{"compound": "PdIn2F5", "space_group": "P4/mmm", "method": "PET-OMat-S (machine-learned potential)", "cell volume [Å³]": 159.9, "number of formula units Z": 1}
{"compound": "Cd5S2Se2Te", "space_group": "I4mm", "method": "PET-MAD-S 1.6 (machine-learned potential)", "unit cell volume [Å³]": 463.2, "number of formula units Z": 2}
{"compound": "Sr3VN3", "space_group": "Cmcm", "method": "vdW-DF2", "unit cell volume [Å³]": 554.3, "number of atoms in the cell": 28, "volume per atom [Å³]": 19.80}
{"compound": "Sr2HfGeO6", "space_group": "P4/mbm", "method": "r2SCAN+rVV10", "unit cell volume [Å³]": 244.8, "number of atoms in the cell": 20}
{"compound": "LaGaN2", "space_group": "Pna2_1", "method": "DFT-r2SCAN", "volume of the unit cell (Z = 4) [Å³]": 251.4, "volume per atom [Å³]": 15.71}
{"compound": "K6ZnS4", "space_group": "P6_3mc", "method": "r2SCAN+rVV10", "unit cell volume (22 atoms) [Å³]": 620.2, "volume per atom [Å³]": 28.19}
{"compound": "B3 BeSe", "method": "PET-OMAD-S (machine-learned potential)", "conventional cell volume (Z = 4) [Å³]": 135.1}
{"compound": "W3Sn", "space_group": "Pm-3n", "method": "r2SCAN-L", "cell volume (8 atoms) [Å³]": 135.1}
{"compound": "SnGeSi4N8", "space_group": "Pm", "method": "DFT-PBE", "cell volume [Å³]": 166.4, "number of atoms in the cell": 14}
{"compound": "KTlS3", "space_group": "Cmc2_1", "method": "r2SCAN+D4+SOC", "conventional cell volume [Å³]": 526.4, "number of atoms in the cell": 20}
{"compound": "Cs2Cu2PdBr6", "space_group": "C2/m", "method": "r2SCAN+rVV10", "cell volume [Å³]": 656.7, "number of atoms in the cell": 22}
{"compound": "Eu2W3O12", "space_group": "C2/c", "method": "DFT-PBEsol", "unit cell volume [Å³]": 944.5, "number of formula units Z": 4}
{"compound": "RuPdZnPb", "space_group": "P4mm", "method": "DFT (LDA)", "cell volume (Z = 1) [Å³]": 62.72}
{"compound": "Zn3BeS4", "space_group": "I-42m", "method": "DFT-r2SCAN", "volume of the unit cell (16 atoms) [Å³]": 290.4}
{"compound": "zincblende ZnS", "space_group": "F-43m", "method": "revPBE", "cell volume V (Z = 4) [Å³]": 165.7}
{"compound": "AsNO", "space_group": "Cc", "method": "N12", "cell volume [Å³]": 183.5, "number of formula units Z": 4}
{"compound": "NaRhTe2", "space_group": "R-3m", "method": "PET-MAD-S 1.6 (machine-learned potential)", "volume of the unit cell (hexagonal axes) [Å³]": 300.9, "number of atoms in the cell": 12}
{"compound": "Tl3InCr2Cl9", "space_group": "P-3m1", "method": "r2SCAN+U+rVV10", "unit cell volume [Å³]": 382.3, "number of atoms in the cell": 15}
{"compound": "Sr2HfTiO6", "space_group": "P4/mmm", "method": "DFT-PBE", "unit cell volume [Å³]": 132.5, "number of formula units Z": 1}
{"compound": "O-form P2O5", "method": "DFT-PBEsol", "unit cell volume (56 atoms) [Å³]": 729.8, "volume per atom [Å³]": 13.03}
{"compound": "Rb3TeBr", "space_group": "P4/nmm", "method": "DFT-r2SCAN", "cell volume V [Å³]": 456.9, "number of formula units Z": 2, "volume per atom [Å³]": 45.69}
{"compound": "Co3Sn2Pd2Ni", "space_group": "P-4m2", "method": "DFT-PBEsol", "unit cell volume [Å³]": 108.3, "number of formula units Z": 1}
{"compound": "RhAuCu2", "space_group": "P4/mmm", "method": "DFT-r2SCAN", "unit cell volume [Å³]": 54.66, "number of formula units Z": 1}
{"compound": "Ti4Pt4Si3Ge", "space_group": "P-43m", "method": "mBEEF", "unit cell volume [Å³]": 199.8, "number of formula units Z": 1}